DFT results

| Crystal | Symmetry | Method | Result |
|---|---|---|---|
| F₄SrYb | I4₁/amd | r²SCAN | unit cell volume 363.8 Å³; number of formula units Z 4; volume per atom 15.16 Å³ |
| BiCuOTe | P4/nmm | r²SCAN | unit cell volume (8 atoms) 156.6 Å³ |
| AlAu₂Ti | P4/mmm | r²SCAN | unit cell volume (Z = 1) 65.90 Å³; volume per atom 16.47 Å³ |
| CSiSn₂ | P6̄m2 | rev-vdW-DF2 | unit cell volume 101.0 Å³; number of atoms in the cell 4 |
| BiScGeTe4 | P21/m | r²SCAN | unit cell volume 474.7 Å³; number of atoms in the cell 14 |
| CaScSe2 | P4/mmm | SCAN+rVV10 | unit cell volume 90.98 Å³; number of atoms in the cell 4; volume per atom 22.74 Å³ |
| Cu₂Ir | P3̄m1 | PET-OMat-S (machine-learned potential) | unit cell volume (Z = 1) 38.96 Å³; volume per atom 12.99 Å³ |
| LiMoIn26P26 | F-43m | r2SCAN+rVV10 | unit cell volume (Z = 4) 5536 Å³ |
| Mg₂N₄SiSn | I4̄ | r²SCAN | unit cell volume 194.9 Å³; number of formula units Z 2; volume per atom 12.18 Å³ |
| Mg2HgZnTe4 | R3m | r²SCAN | unit cell volume (hexagonal axes) 789.6 Å³; number of atoms in the cell 24 |
| CoMoSi | F4̄3m | GGA-PBE | unit cell volume (12 atoms) 170.6 Å³ |
| Ba₂CuO₃ | Immm | r2SCAN+U | unit cell volume (Z = 2) 204.6 Å³ |
| Li2Cr3OsO8 | R3m | PBE+U | unit cell volume (hexagonal axes) 458.6 Å³; number of atoms in the cell 42 |
| MgZnCu | Imma | GGA-PBE | unit cell volume 187.1 Å³; number of atoms in the cell 12 |
| Hf₂Se₆Ta | C2/m | rev-vdW-DF2 | unit cell volume (18 atoms) 444.4 Å³ |
| BiRb₃Se₄ | I4̄3m | HSE06 | unit cell volume 603.8 Å³; number of atoms in the cell 16 |
| CsGeBr3 | Pnma | HSE06 | unit cell volume (20 atoms) 711.8 Å³ |
| InMg₂O₆Sb | R3 | HSE06 | unit cell volume (hexagonal axes, Z = 3) 337.2 Å³; volume per atom 11.24 Å³ |
| Mg2CdZnTe4 | P-42m | r²SCAN | unit cell volume 262.3 Å³; number of formula units Z 1 |
| Eu3Dy2Si3 | I422 | r²SCAN | unit cell volume (Z = 20) 4230 Å³ |
| AlNTi | R3m | r²SCAN | unit cell volume (hexagonal axes) 338.0 Å³; number of atoms in the cell 27 |
| AlCo₃Fe₂ | P4/mmm | GGA-PBE | unit cell volume 69.42 Å³; number of atoms in the cell 6 |
| Ge₃O₁₆SiSn₄ | Imm2 | r2SCAN+rVV10 | unit cell volume 501.2 Å³; number of formula units Z 2 |
| Mg3N2 | Ia-3 | r²SCAN | unit cell volume (Z = 16) 980.0 Å³; volume per atom 12.25 Å³ |